Computed values

With r2SCAN, we obtain for rhombohedral PdTe₃ (space group No. 166) a density ρ of 7.78 g/cm³, an E_hull (compound itself excluded from the hull) of 111 meV/atom, an atomisation energy per atom of 2.87 eV per atom and an electronic DOS g(EF) of 0.57 per eV per atom.
With r2SCAN+rVV10, we obtain for orthorhombic La₃As₂O (space group No. 62) an EFG Vzz (O) of 0.62 ×10²¹ V/m², an oxygen electric field gradient (EFG) asymmetry parameter of 0.48, an O quadrupolar coupling magnitude of 0.382 MHz and a highest O NQR frequency of 0.110 MHz.
Calculations on NiAu2As2 (space group P-3m1) with r2SCAN+rVV10 yield an E_f of 0.09 eV per atom.
With r2SCAN, we obtain for monoclinic Pd₄AuSn (space group No. 12) a Fermi-level DOS including spin-orbit effects of 0.43 per eV per atom.
Calculations on tetragonal TiMnCo₂Ir₂Ga₂ (space group No. 115) with r2SCAN yield a normalized volume derivative of the magnetic moment, (V/M)(dM/dV) of 0.99 and a bulk modulus of 205 GPa.
Calculations on cubic Tl₂MnCl₆ (space group No. 225) with r2SCAN+U+rVV10 yield an energy above the ground-state hull of 46 meV/atom, a density ρ of 5.04 g/cm³ and an E_form (SOC) of -1.113 eV per atom.
Calculations on migration of the Mn vacancy in tetragonal Mn₅SiB₂ (space group No. 140) (path: the easiest) with r2SCAN on a learned potential's paths yield a migration energy ΔEm of 2.16 eV.
Calculations on tetragonal Au₆InSn (space group No. 123) with r2SCAN yield an atomic volume of 18.7 Å3/atom.
With r2SCAN+rVV10, we obtain for monoclinic ordered CdSnSb₀.₅P₁.₅ (space group No. 5) (at a temperature of 600 K) a median mean free path of heat carriers of 110 nm, a v_median of heat-carrying phonons of 2.2 km/s and a median relaxation time τ of the heat carriers of 43 ps.
With r2SCAN, we obtain for monoclinic Ag₂GeS₃ (space group No. 9) a high-frequency dielectric constant of 7.41, an ionic part of the relative permittivity of 3.17, an index of refraction of 2.72, an optical birefringence of 0.140, an electronic zero-frequency reflectivity R(0) of 0.214 and an electronic polarizability αe of 21.7 Å³ per formula unit.
Calculations on C15 MgZn₂ with r2SCAN yield an interband contribution to ε2 at 0.5 eV of 51, an interband contribution to ε2 at 0.75 eV of 99, an interband contribution to ε2 at 1 eV of 86, an interband contribution to ε2 at 1.25 eV of 53, an interband contribution to ε2 at 1.5 eV of 53 and an interband contribution to ε2 at 2 eV of 42.
With r2SCAN+rVV10, we obtain for monoclinic ZnSn₂Se₄ (space group No. 5) an E_f of -0.45 eV per atom.
Calculations on B₂₉Fe₆₀Mo₁₁ glass with r2SCAN (remark: a learned potential made the glass) yield a density ρ of 7.549 g/cm³, a ⟨CN⟩ of 11.895, an average bond length of 2.451 Å and a formation energy relative to the pure elements of 0.017 eV per atom.
Calculations on triclinic C₁₂H₁₀N₂O₃ (space group No. 2) with r2SCAN+rVV10 yield an energy above the ground-state hull of 357 meV/atom, an atomisation energy per atom of 5.05 eV per atom and a density ρ of 1.51 g/cm³.
Calculations on hexagonal AgZn₁₅ (space group No. 187) with r2SCAN yield an E_f of -0.01 eV per atom.
With r2SCAN, we obtain for tetragonal NbCuGe (space group No. 139) a mean imaginary dielectric constant ε₂ due to interband transitions at wavelengths of 800 to 2500 nm of 38.
Calculations on MnRh5Pt6 (space group Immm) with r2SCAN yield an EFG Vzz (Mn) of -0.14 ×10²¹ V/m², a Mn quadrupolar coupling magnitude of 1.13 MHz and a highest Mn NQR frequency of 0.319 MHz.
With r2SCAN, we obtain for cubic V₄Ni₂C (space group No. 227) an E_f of -0.38 eV per atom.
Calculations on monoclinic ordered BeZnSe₀.₅S₁.₅ (space group No. 5) with PBEsol yield a min. optical phonon freq. at Γ (imag. as negative) of 103.8 cm^-1, a one-third of the trace of the high-frequency dielectric tensor of 6.031 and an orientationally averaged refractive index in the long-wavelength limit of 2.456.
With r2SCAN+rVV10, we obtain for orthorhombic Sr₃NiO₄ (space group No. 47) an E_f of -2.60 eV per atom.
With r2SCAN, we obtain for hexagonal Zr₂ZnAl₃ (space group No. 194) an unscreened Drude plasma frequency ħω_p of 2.87 eV, a minimum unscreened ħω_p over polarizations of 2.56 eV, a lowest volume plasmon energy Ep of 16.19 eV, an αs (opaque sample) of 44 %, a T_vis of a 10 nm film of 20 % and a width of the energy range where the principal components of Re ε differ in sign of 0.00 eV.
With r2SCAN, we obtain for AlGaNP (space group P1) (+0.75% uniaxial strain along [100]) a min. optical phonon freq. at Γ (imag. as negative) of 112.8 cm^-1.
Calculations on Ca2Pt3Ag (space group R-3m) with PET-OMAD-S (machine-learned potential) yield a compression modulus of 123 GPa.
Calculations on B20 RuGe (space group P213) (-1% uniaxial strain along [001]) with PET-OMat-S (machine-learned potential) yield a min. optical phonon freq. at Γ (imag. as negative) of 103.4 cm^-1.